Computed values

1. tetragonal Al2TeS2 (I41md), 300 K: r2SCAN+rVV10 cutoff frequency for 50% of the phonon heat transport in 100 nm grains 64 cm^-1, cutoff frequency for 90% of the phonon heat transport in 100 nm grains 205 cm^-1
2. hexagonal RbScO2 (P63/mmc), 600 K: r²SCAN cutoff frequency for 50% of the phonon heat transport in 100 nm grains 114 cm^-1, cutoff frequency for 90% of the phonon heat transport in 100 nm grains 312 cm^-1
3. alpha-Ni2P2O7, 300 K: r2SCAN+U cutoff frequency for 50% of the phonon heat transport in 100 nm grains 79 cm^-1, cutoff frequency for 90% of the phonon heat transport in 100 nm grains 194 cm^-1
4. monoclinic LiCoPO4 (C2/c), 300 K: r2SCAN+U cutoff frequency for 50% of the phonon heat transport in 100 nm grains 108 cm^-1, cutoff frequency for 90% of the phonon heat transport in 100 nm grains 240 cm^-1